We ran PET-OMat-S (machine-learned potential) on Li8Cu (No. 139) and found that its min. optical phonon freq. at Γ (imag. as negative) is 125.3 cm^-1.
When the (10-10) surface of ScPd6Sn2 (P-62m) (19.4 Å film) is calculated with r2SCAN meta-GGA, the N(E) within ~0.2 eV of E_F is 0.310 states/eV per atom.
We ran r2SCAN meta-GGA on Co4NiRhIr2 (No. 123) and found that its n(Ir 5d) per atom summed over filled states is 8.1 and its occupied Ir 5d band center relative to the Fermi level is -3.32 eV.
When Rb4KAt5 (Immm) is calculated with r²SCAN+rVV10, the energy above hull (E_hull) is 2 meV/atom, the ρ_calc is 4.66 g/cm³ and the formation energy per atom including spin-orbit coupling is -1.394 eV/atom.
We ran PET-OMat-S (machine-learned potential) on HfMo2Mn (No. 216) and found that its G_VRH is 68.54 GPa, its E_Hill is 183.7 GPa, its elastic constant C11 is 330.0 GPa, its elastic constant C12 is 122.3 GPa, its elastic constant C44 is 51.58 GPa and its isotropic Poisson ratio (VRH) is 0.340.
When Li2BeGeO4 (I-4) is calculated with r2SCAN meta-GGA, the beryllium electric field gradient (V_zz) is -0.015 ×10²¹ V/m², the EFG asymmetry parameter η at the Be site is 0.00, the magnitude of C_Q(Be) is 0.019 MHz, the maximum beryllium nuclear quadrupole resonance (NQR) frequency is 0.010 MHz, the germanium electric field gradient (V_zz) is -0.72 ×10²¹ V/m² and the EFG asymmetry parameter η at the Ge site is 0.00.
We ran r²SCAN+rVV10 shifted to the HSE06 gap on NiTeSe2 (No. 4) and found that its n_∞ is 3.84, its ε_∞ is 14.7, its refractive index at a wavelength of 589 nm is 5.36, its long-wavelength birefringence is 0.889, its birefringence Δn at 589 nm is 1.713 and its photon energy at which the direct absorption coefficient reaches 1 μm⁻¹ is 1.74 eV.
We ran r2SCAN meta-GGA on Ca4PdAgAu2 (No. 166) and found that its density of states at the Fermi energy including spin-orbit interaction is 0.69 per eV per atom.
When substitutional aluminum on the silicon site in orthorhombic bismuth metasilicate (No. 36) (in the growth limit that most favours this defect) is calculated with r²SCAN with HSE06 band edges (remark: further charges may be stable), the formation energy E_f of the defect with charge +1 for a Fermi level at the top of the valence band is 1.50 eV, the formation energy E_f of the defect with charge 0 for a Fermi level at the top of the valence band is 1.13 eV and the formation energy E_f of the defect with charge -1 for a Fermi level at the top of the valence band is 1.76 eV.
When V2GaC MAX phase is calculated with r2SCAN meta-GGA, the N(E) within ~0.2 eV of E_F is 0.568 states/eV per atom, the G_VRH is 132.6 GPa, the E_Hill is 321.9 GPa, the elastic constant C11 is 349.4 GPa, the elastic constant C12 is 77.52 GPa and the elastic constant C13 is 127.2 GPa.
We ran PET-OMat-S (machine-learned potential) on ScCo2Pb (No. 225) and found that its bulk modulus B_0 is 132 GPa.
When iridium-193 Mössbauer spectra of Li4GeIrO6 (No. 5) is calculated with r2SCAN meta-GGA, the Ir isomer shift δ (vs. Ir metal) is -0.95 mm/s.
We ran r2SCAN meta-GGA on Y2Pt3Ge (No. 166) and found that its elastic stiffness constant C11 is 284 GPa, its elastic stiffness constant C12 is 91.5 GPa, its elastic stiffness constant C13 is 101 GPa, its elastic stiffness constant C33 is 275 GPa, its elastic stiffness constant C44 is 48.4 GPa and its elastic stiffness constant C14 is -3.7 GPa.
We ran r²SCAN+D3(BJ)+SOC on Zn2Si2P3Sb (No. 5) (in the Zn2Si2P3As lattice) and found that its computed bandgap is 0.98 eV.
We ran r2SCAN meta-GGA on Pd6PtBi (P4/mmm) and found that its average atomic basin volume of palladium from Bader analysis is 15.4 Å^3, its average atomic basin volume of platinum from Bader analysis is 17.6 Å^3 and its average atomic basin volume of bismuth from Bader analysis is 17.8 Å^3.
When Mg5ZnGa6 (Immm) is calculated with r2SCAN meta-GGA, the worst-axis ρ_0λ is 10.1 ×10⁻¹⁶ Ω m².
We ran r2SCAN meta-GGA on Y2In5Ge (No. 47) and found that its elastic stiffness constant C11 is 103 GPa, its elastic stiffness constant C12 is 49.7 GPa, its elastic stiffness constant C13 is 43.5 GPa, its elastic stiffness constant C22 is 83.7 GPa, its elastic stiffness constant C23 is 45.7 GPa and its elastic stiffness constant C33 is 101 GPa.
When Y3Cu4SiGe3 (No. 44) is calculated with r2SCAN meta-GGA, the ρ_calc is 6.678 g/cm³, the mean nearest-neighbour distance is 2.591 Å, the length of lattice vector a is 4.181 Å, the lattice constant b is 13.82 Å, the length of lattice vector c is 6.599 Å and the mean interatomic distance between silicon and its 3 nearest neighbouring atoms is 2.418 Å.
When an orthorhombic OsSb2(010)/tetragonal GeO2(110) heterostructure is calculated with r²SCAN+rVV10 with HSE06 band edges, the valence band offset E_v(OsSb2) − E_v(GeO2) is 2.77 eV and the conduction band offset E_c(OsSb2) − E_c(GeO2) is -0.09 eV.
When Ca2PtO4 (No. 55) is calculated with r2SCAN meta-GGA, the B/G is 2.09, the longitudinal wave velocity is 5.81 km s⁻¹, the S-wave velocity V_S is 3.14 km s⁻¹, the average sound velocity is 3.51 km s⁻¹, the Θ_D is 449 K and the κ_ph,min is 1.2 W/m·K.
We ran r²SCAN+U on K2Ce2CoO6 (C2/m) and found that its 300 K effective density of valence-band states N_V is 2.2e+20 cm^-3, its energy separation to the next valence band of the same spin is 0.27 eV and its energy separation between the spin-up and spin-down valence-band maxima is 0.13 eV.
When substitutional tin on the indium site in InAlSb2 (No. 122) (in the growth limit that most favours this defect) is calculated with r²SCAN+rVV10 with HSE06 band edges (remark: further charges may be stable), the formation energy E_f of the defect with charge +1 for a Fermi level at the top of the valence band is -0.25 eV and the formation energy E_f of the defect with charge -1 for a Fermi level at the top of the valence band is 2.21 eV.
We ran r²SCAN+rVV10 with HSE06 band edges on a hexagonal InN(11-20)/tetragonal GeO2(110) heterostructure and found that its valence band offset E_v(InN) − E_v(GeO2) is 1.31 eV and its conduction band offset E_c(InN) − E_c(GeO2) is -1.76 eV.
We ran r²SCAN+rVV10 on SnH3BrClF (No. 62) and found that its volume per atom is 20.6 Å³/atom.